Hf2SiAs3 (P-4m2), interstitial H
functional: DFT-r2SCAN
E_bind (single H interstitial): -0.59 eV
relaxation volume of one H interstitial: 4.5 Å3
M_tot(host cell + one H atom) − M_tot(host cell): 0.00 Bohr magnetons

orthorhombic ZnSiN2 (Pna21), Zn migration by the vacancy mechanism, charge: 2, path: the easiest that leads in all three directions
functional: r2SCAN on a learned potential's paths
activation energy for migration in all three dimensions: 1.10 eV

antifluorite Rb2Se (Fm-3m)
functional: r2SCAN+rVV10
hull distance: 0.0 meV/atom
E_coh: 2.72 eV/atom
calculated density: 3.27 g/cm³
experiment: cohesive energy 2.78 eV per atom (heats of formation), density 3.22 g/cm³ (cubic, 298 K)

CaMg2Au4Ga (R-3m)
functional: DFT-r2SCAN
Im ε_inter at ħω = 0.5 eV: 46
Im ε_inter at ħω = 0.75 eV: 61
Im ε_inter at ħω = 1 eV: 47
Im ε_inter at ħω = 1.25 eV: 37
Im ε_inter at ħω = 1.5 eV: 25
Im ε_inter at ħω = 2 eV: 21

La5Sc (P-62m)
functional: DFT-r2SCAN
calculated band gap: 0.0 eV

SbBO3 (C2/c)
functional: r2SCAN+rVV10
formation enthalpy: -1.9 eV/atom

TiGa2 (I4_1/amd)
functional: DFT-r2SCAN
CIE 1976 lightness: 77
CIELAB red-green coordinate a*: 1
yellowness (b*): 3
CIELAB chroma: 3

Ti4O3N (Pm-3m)
functional: DFT-r2SCAN
modulus of rigidity: 110 GPa
Young's modulus E: 285 GPa
transverse contraction ratio: 0.29
calculated density: 5.44 g/cm³
hydrostatic bulk modulus: 230 GPa
elastic anisotropy index Aᵁ: 2.1